Simulation summary

Zn4SeS3 [P-43m] by PBEsol => mass per unit volume 4.532 g/cm³, mean distance to the closest neighbouring atom 2.341 Å, cell length a 5.429 Å, mean nearest-neighbour (NN) distance of selenium for a coordination number of 4 2.413 Å, mean nearest-neighbour (NN) distance of sulfur for a coordination number of 4 2.331 Å
K4Au5Sn [C2/m], spin polarization neglected by r2SCAN => mass per unit volume 7.24 g/cm³, cohesive energy (E_coh) 2.72 eV atom⁻¹, density of states at the Fermi energy 0.28 per eV per atom
LiTlS [P4/nmm] by r2SCAN+rVV10 => mass per unit volume 6.30 g/cm³, E_hull (compound itself excluded from the hull) 34 meV atom⁻¹, cohesive energy (E_coh) 3.28 eV atom⁻¹
NaHg [P63/mmc] by r2SCAN => mass per unit volume 6.95 g/cm³, E_hull (compound itself excluded from the hull) 59 meV atom⁻¹, cohesive energy (E_coh) 0.98 eV atom⁻¹, density of states at the Fermi energy 0.40 per eV per atom
Cs3Ni2AsO2(AsO4)2 [P1] by r2SCAN+U => mass per unit volume 4.51 g/cm³, E_hull (compound itself excluded from the hull) 9 meV atom⁻¹
KBeP [P-6m2] by LAK => mass per unit volume 2.11 g/cm³, E_hull (compound itself excluded from the hull) 37 meV atom⁻¹
La2Rh3Sn5 [Ibam] by r2SCAN => mass per unit volume 8.61 g/cm³, E_hull (compound itself excluded from the hull) -16 meV atom⁻¹, cohesive energy (E_coh) 4.84 eV atom⁻¹, density of states at the Fermi energy 0.48 per eV per atom
K3Na5Ti4O12 [P1] by r2SCAN+rVV10 => mass per unit volume 3.08 g/cm³, E_hull (compound itself excluded from the hull) 20 meV atom⁻¹, cohesive energy (E_coh) 5.29 eV atom⁻¹
TlCu2I3 [Cmcm] by r2SCAN+rVV10 => mass per unit volume 6.30 g/cm³, E_hull (compound itself excluded from the hull) 32 meV atom⁻¹, cohesive energy (E_coh) 2.84 eV atom⁻¹
CsMn2F5 [Pmmm] by r2SCAN => mass per unit volume 4.65 g/cm³, E_hull (compound itself excluded from the hull) 55 meV atom⁻¹, cohesive energy (E_coh) 4.34 eV atom⁻¹
RuPS [P21/c] by r2SCAN+rVV10 => mass per unit volume 6.01 g/cm³, cohesive energy (E_coh) 5.23 eV atom⁻¹ [experimental value: density = 6.04 g/cm³ (arsenopyrite type, 298 K, X-ray density)]
TaNbAs [P-3m1] by PBE => mass per unit volume 10.73 g/cm³, E_hull (compound itself excluded from the hull) 318 meV atom⁻¹, cohesive energy (E_coh) 6.20 eV atom⁻¹, density of states at the Fermi energy 1.12 per eV per atom
NaLiS [P63/mmc] by r2SCAN => mass per unit volume 1.95 g/cm³, cohesive energy (E_coh) 3.22 eV atom⁻¹
YSe2S [Cmcm] by vdW-DF3-opt2 => mass per unit volume 5.32 g/cm³, E_hull (compound itself excluded from the hull) -39 meV atom⁻¹, density of states at the Fermi energy 0.16 per eV per atom
NbWB [Cmcm] by PBE => mass per unit volume 12.22 g/cm³, E_hull (compound itself excluded from the hull) 12 meV atom⁻¹, cohesive energy (E_coh) 7.73 eV atom⁻¹, density of states at the Fermi energy 0.32 per eV per atom
Sr3(SO4)2(TeO3) [P1] by r2SCAN => mass per unit volume 3.32 g/cm³, E_hull (compound itself excluded from the hull) 59 meV atom⁻¹, cohesive energy (E_coh) 4.91 eV atom⁻¹
V3O5(OH) [Cm] by r2SCAN+U+rVV10 => mass per unit volume 4.32 g/cm³
CsPb2I5 [I4/mcm] by PBE => mass per unit volume 5.51 g/cm³, cohesive energy (E_coh) 2.52 eV atom⁻¹
VIr3 [Pm-3m] by PBE => mass per unit volume 18.49 g/cm³, E_hull (compound itself excluded from the hull) 21 meV atom⁻¹, cohesive energy (E_coh) 7.34 eV atom⁻¹, density of states at the Fermi energy 0.52 per eV per atom
ThMnCoGa2 [Imm2] by r2SCAN => mass per unit volume 8.87 g/cm³, cohesive energy (E_coh) 4.29 eV atom⁻¹, density of states at the Fermi energy 0.69 per eV per atom
CoO2 [Pbcn] by r2SCAN+rVV10 => mass per unit volume 6.06 g/cm³, E_hull (compound itself excluded from the hull) 17 meV atom⁻¹, cohesive energy (E_coh) 4.73 eV atom⁻¹, density of states at the Fermi energy 0.18 per eV per atom
In2SiF6 [Fm-3m] by r2SCAN => mass per unit volume 4.11 g/cm³, E_hull (compound itself excluded from the hull) 23 meV atom⁻¹, cohesive energy (E_coh) 4.37 eV atom⁻¹
Ba2CoNbO6 [I4/mmm] by r2SCAN => mass per unit volume 6.50 g/cm³, E_hull (compound itself excluded from the hull) 55 meV atom⁻¹, cohesive energy (E_coh) 5.93 eV atom⁻¹
CsPt2Se3 [R-3m], spin polarization neglected by r2SCAN+rVV10 => mass per unit volume 7.54 g/cm³, cohesive energy (E_coh) 4.28 eV atom⁻¹
Sm2O3 [R-3c] by HSE06 => mass per unit volume 7.32 g/cm³, E_hull (compound itself excluded from the hull) 55 meV atom⁻¹ [experimental value: Sm2O3 (B, monoclinic, C2/m): density = 7.74 g/cm³]
NaIO3 [Pnma] by PBE => mass per unit volume 4.12 g/cm³, E_hull (compound itself excluded from the hull) 6 meV atom⁻¹, cohesive energy (E_coh) 3.22 eV atom⁻¹ [experimental value: density = 4.28 g/cm³]
Pr3Zn11 [Immm] by PBE => mass per unit volume 7.03 g/cm³, density of states at the Fermi energy 0.51 per eV per atom
Cu4Mn3O8 [I4/mmm] by r2SCAN+U => mass per unit volume 4.71 g/cm³, E_hull (compound itself excluded from the hull) 120 meV atom⁻¹, density of states at the Fermi energy 0.03 per eV per atom
Ba7Be2O6Te3 [R-3m] by r2SCAN => mass per unit volume 4.83 g/cm³, E_hull (compound itself excluded from the hull) 41 meV atom⁻¹, cohesive energy (E_coh) 5.13 eV atom⁻¹
Na2Te [Fm-3m], -3% [001] uniaxial strain by PBEsol => mass per unit volume 3.061 g/cm³, mean distance to the closest neighbouring atom 3.128 Å, smallest first-neighbour distance of tellurium 3.128 Å, largest Te–ligand distance in the first coordination shell 3.128 Å, average Poisson strain 0.849 % [experimental value: unstrained Na2Te (Fm-3m): density = 2.9 g/cm³]
InTaOF4 [P-1] by r2SCAN+rVV10 => mass per unit volume 5.71 g/cm³, E_hull (compound itself excluded from the hull) 17 meV atom⁻¹, cohesive energy (E_coh) 5.47 eV atom⁻¹
UTaO4 [R-3m] by r2SCAN+U => mass per unit volume 11.08 g/cm³, E_hull (compound itself excluded from the hull) 179 meV atom⁻¹, density of states at the Fermi energy 0.04 per eV per atom